compound & symmetry & system & functional & remark & result & lab value \\
\hline
Zr$_{2}$Ni$_{6}$Rh & C2/m & - & r2SCAN & - & mean atomic volume 13.2 Å3/atom & - \\
SrHfCu$_{4}$Al$_{2}$ & P$\bar{6}$m2 & - & r2SCAN & - & Sr 4d PDOS at E$_{F}$ (states/eV/Sr atom) 0.52; Hf 5d PDOS at E$_{F}$ (states/eV/Hf atom) 0.78; Cu 3d PDOS at E$_{F}$ (states/eV/Cu atom) 0.077; Al 3p PDOS at E$_{F}$ (states/eV/Al atom) 0.36 & - \\
Mg$_{6}$Pt$_{5}$Zn & P2/m & - & r2SCAN & - & hyperbolic window width 0.00 eV; ⟨ε$_{2}$^inter⟩ (800–2500 nm) 46 & - \\
Ni$_{12}$As$_{5}$ & I4/m & - & r2SCAN & - & real part of the dielectric constant at a wavelength of 633 nm -4.1; imaginary part of the dielectric function at 633 nm 16 & - \\
VS$_{2}$ & Pa$\bar{3}$ & spins parallel & r2SCAN & - & magnetic moment per atom 1.00 μB per atom & - \\
gray As & R$\bar{3}$m & -2% uniaxial strain along [1-100] & LDA & - & min. optical phonon freq. at Γ (imag. as negative) 159.8 1/cm & - \\
Sr2RuNbO6 & I4122 & double counting: following, bands: r2scan, kelvin: 600 & r2SCAN+DMFT at 600 K, paramagnetic & - & energy gap from paramagnetic DMFT 0.0 eV & - \\
B-type Lu$_{2}$O$_{3}$ & - & - & HSE06 & - & high-frequency dielectric constant 3.90; RI 1.97; double refraction 0.036; below-bandgap Fresnel reflectance 0.107; electronic polarisability 7.54 Å³ per formula unit & refractive index 1.99 (B, at 589 nm); Lu2O3 (Ia-3): electronic permittivity 4 \\
FeNi$_{2}$Au & Immm & - & r2SCAN & the magnetic order is undecided & magnetic moment per atom 1.12 μB per atom & - \\
Li$_{2}$TaNbRu$_{2}$Ge$_{2}$ & P$\bar{4}$m2 & - & r2SCAN & - & in-plane (ab) hole effective mass 0.65 m0; effective mass of holes in the c direction 0.62 m0 & - \\
CuZrF$_{6}$ & P$\bar{1}$ & - & r2SCAN & - & K$_{0}$ 14 GPa & - \\
Sc$_{5}$RuZn$_{4}$ & P4/mmm & - & r2SCAN & - & mean atomic volume 18.1 Å3/atom & - \\
Sc$_{2}$O$_{3}$ & R$\bar{3}$c & hole transport & HSE06 with spin–orbit coupling & - & thermopower at 900 K for a doping level of 1e+18 cm⁻³ 918 μV K⁻¹; thermopower at 900 K for a doping level of 1e+19 cm⁻³ 719 μV K⁻¹; thermopower at 900 K for a doping level of 1e+20 cm⁻³ 521 μV K⁻¹; thermopower at 900 K for a doping level of 1e+21 cm⁻³ 323 μV K⁻¹ & - \\
Ca$_{2}$Ni$_{3}$IrGe$_{4}$ & P$\bar{4}$m2 & - & r2SCAN & - & real part of the dielectric constant at a wavelength of 633 nm -7.0; imaginary part of the dielectric function at 633 nm 14 & - \\
Gd2TeO6 & P212121 & - & HSE06 & the magnetic order is undecided & largest local moment 6.88 μB; saturation magnetic polarisation J$_{s}$ 0.00 T; E(lowest non-FM order) − E(FM) 0.0 meV per magnetic atom & - \\
CuO & P4$_{2}$/mmc & - & r2SCAN & - & average linear coefficient of thermal expansion (CTE) at 1300 K 7.6 10⁻⁶/K & - \\